With MACE-MPA-0 (machine-learned potential), we obtain for BaCd3S4 [Pm-3m] a unit-cell volume (8 atoms) of 196.1 Å³ and a volume per atom of 24.52 Å³.
Calculations on Ta₈Ag [#139] with EAM (force field) yield a unit-cell volume (18 atoms) of 326.1 Å³.
Calculations on Fe [#225] with GGA-PBEsol (remark: doubtful) yield a unit-cell volume of 39.39 Å³ and a number of atoms in the cell of 4.
Calculations on Pd₄Pt₂Ge₃ [#38] with vdW-DF2 yield a unit-cell volume (Z = 2) of 314.1 Å³ and a volume per atom of 17.45 Å³.
Calculations on PaHf₂Se₆ [#12] with r²SCAN+rVV10 yield a unit-cell volume of 490.3 Å³ and a number of formula units Z of 2.
Calculations on ScZn₃GaO₆ [#160] with GGA-PBEsol yield a unit-cell volume (hexagonal axes, 33 atoms) of 377.7 Å³.
Calculations on Gd2Bi4O8ICl [I4/mmm] with MACE-MPA-0 (machine-learned potential) yield a unit-cell volume of 591.0 Å³ and a number of formula units Z of 2.
With GGA-PBEsol, we obtain for Ti₂NbVO₈ [#35] a unit-cell volume (24 atoms) of 253.7 Å³.